Simulation summary

crystal; symmetry; case; functional; remark; density of electronic states g(E) within roughly 0.2 eV on either side of the Fermi level [states/eV per atom]
D022 VAl3; #139; uniaxially strained by -0.8% along [110]; LDA; doubtful; 0.210